- TlAgBiBr5 in #15: r2SCAN+rVV10 E above hull 52 meV atom⁻¹, E_coh 2.66 eV/atom, calculated density 5.77 g/cm3, DFT+SOC formation energy -0.653 eV/atom
- Na2SrZn2S4 in #12: DFT-r2SCAN E above hull 45 meV atom⁻¹, E_coh 3.46 eV/atom, calculated density 3.08 g/cm3
- RbTlSnCl6 in #163: r2SCAN+rVV10 E above hull 92 meV atom⁻¹, E_coh 3.09 eV/atom, calculated density 3.61 g/cm3, DFT+SOC formation energy -1.456 eV/atom
- NaGaSiF6 in #149: DFT-r2SCAN E above hull 87 meV atom⁻¹, E_coh 4.50 eV/atom, calculated density 2.92 g/cm3
- RbGeSbS4 in #14: r2SCAN+rVV10 E above hull 0.0 meV atom⁻¹, E_coh 3.56 eV/atom, calculated density 3.53 g/cm3, DFT+SOC formation energy -0.703 eV/atom
- GdNHBr in P63mc: r2SCAN+rVV10 E above hull 0.0 meV atom⁻¹, E_coh 4.75 eV/atom, calculated density 5.99 g/cm3
- Am2Sn2O7 in #227: DFT-r2SCAN E above hull 0.0 meV atom⁻¹, E_coh 5.40 eV/atom, calculated density 9.40 g/cm3, DFT+SOC formation energy -2.598 eV/atom
- Ba2AcNpS6 in P21/c: r2SCAN+rVV10 E above hull 101 meV atom⁻¹, E_coh 5.30 eV/atom, calculated density 5.24 g/cm3, DFT+SOC formation energy -2.144 eV/atom
- Ca2BiIrO6 in #148: DFT-r2SCAN E above hull 100 meV atom⁻¹, E_coh 4.95 eV/atom, calculated density 7.09 g/cm3, DFT+SOC formation energy -1.859 eV/atom
- Cs2NpCl4F2 in #139: r2SCAN+U E above hull 38 meV atom⁻¹, calculated density 3.92 g/cm3
- Na4CdU3N8 in #166: DFT-r2SCAN E above hull 27 meV atom⁻¹, E_coh 4.71 eV/atom, calculated density 7.40 g/cm3, DFT+SOC formation energy -0.999 eV/atom
- Tl5I3Br2 in C2/m: r2SCAN+rVV10 E above hull 27 meV atom⁻¹, E_coh 2.70 eV/atom, calculated density 6.60 g/cm3, DFT+SOC formation energy -0.705 eV/atom